{"compound": "ordered ZnTe₀.₂Se₀.₈", "space_group": "I-4m2", "system": "interstitial hydrogen atom (Hᵢ), growth conditions most conducive to defect formation", "method": "r2SCAN with HSE06 band edges", "formation energy with Fermi level at valence band top (charge +1) [eV]": 1.08, "formation energy with Fermi level at valence band top (charge -1) [eV]": 3.58}
{"compound": "GeSb4S7", "space_group": "P21/m", "system": "interstitial S, in the growth that favours it most", "method": "r2SCAN+rVV10 with HSE06 band edges", "remark": "further charges may be stable", "formation energy with Fermi level at valence band top (charge +2) [eV]": 0.50, "formation energy with Fermi level at valence band top (charge +1) [eV]": 1.09, "formation energy with Fermi level at valence band top (charge 0) [eV]": 1.52, "formation energy with Fermi level at valence band top (charge -1) [eV]": 2.92, "formation energy with Fermi level at valence band top (charge -2) [eV]": 3.42}
{"compound": "Be1 Ge1 N2", "space_group": "Pna2₁", "system": "germanium vacancy defect (Vac_{Ge}), in equilibrium with the competing phases the host would decompose into", "method": "r2SCAN with HSE06 band edges", "remark": "further charges may be stable", "formation energy with Fermi level at valence band top (charge +4) [eV]": 3.25, "formation energy with Fermi level at valence band top (charge +3) [eV]": 3.57, "formation energy with Fermi level at valence band top (charge +2) [eV]": 4.20, "formation energy with Fermi level at valence band top (charge +1) [eV]": 5.55, "formation energy with Fermi level at valence band top (charge 0) [eV]": 7.38, "formation energy with Fermi level at valence band top (charge -1) [eV]": 9.15}
{"compound": "low-temperature monoclinic BaBiO₃", "space_group": "P2₁/c", "system": "bismuth vacancy defect (Vac_{Bi}), Wyckoff 2d, x = 0.5, y = 0, z = 0.5, most favourable chemical potentials for this defect", "method": "r2SCAN with HSE06 band edges", "remark": "further charges may be stable", "formation energy with Fermi level at valence band top (charge +3) [eV]": 0.37, "formation energy with Fermi level at valence band top (charge +1) [eV]": 1.25, "formation energy with Fermi level at valence band top (charge 0) [eV]": 1.95}
{"compound": "Zn2SnSiP4", "space_group": "I-4", "system": "C on P's site, in the growth that favours it most", "method": "r2SCAN with HSE06 band edges", "formation energy with Fermi level at valence band top (charge 0) [eV]": 2.87, "formation energy with Fermi level at valence band top (charge -1) [eV]": 2.91}
{"compound": "Ge4SeS3", "space_group": "P-1", "system": "N on S's site, site 2i at 0.21 0.69 0.15, in the growth that favours it most", "method": "r2SCAN+rVV10 with HSE06 band edges", "remark": "further charges may be stable", "formation energy with Fermi level at valence band top (charge +1) [eV]": 2.49, "formation energy with Fermi level at valence band top (charge 0) [eV]": 2.32, "formation energy with Fermi level at valence band top (charge -1) [eV]": 2.54}
{"compound": "inverse spinel MgGa₂O₄", "space_group": "Imma", "system": "gallium on the magnesium site (Ga_{Mg}), growth conditions most conducive to defect formation", "method": "r2SCAN with HSE06 band edges", "remark": "further charges may be stable", "formation energy with Fermi level at valence band top (charge +1) [eV]": -3.75}
{"compound": "ordered In₁.₅Ga₀.₅O₃", "space_group": "R-3", "system": "tin substituting for indium (Sn_{In}), growth conditions most conducive to defect formation", "method": "r2SCAN with HSE06 band edges", "formation energy with Fermi level at valence band top (charge +1) [eV]": -2.96, "formation energy with Fermi level at valence band top (charge 0) [eV]": 0.02}